Computed values

We ran r2SCAN on monoclinic Ti<sub>2</sub>Hf<sub>2</sub>N<sub>3</sub> in C2/m, no. 12 and found that its B<sub>0</sub> is 232 GPa.
When C6H17SbN2O5 in P-1 is calculated with rVV10, the B<sub>0</sub> is 16 GPa.